First-principles data

Crystal	Space group	Functional	Conventional cell volume (Z = 2) [Å³]	Volume per atom [Å³]
wurtzite indium monoarsenide	P6₃mc	DFT-PBEsol	113.0	28.25